Computed values

monoclinic InAl3TeSe3 [Cm] by r2SCAN+D3(BJ) => conventional cell volume (16 atoms) 443.2 Å³
trigonal PtCuAl2 [P-3m1] by GGA-PBEsol => cell volume V 63.75 Å³, number of formula units Z 1, volume per atom 15.94 Å³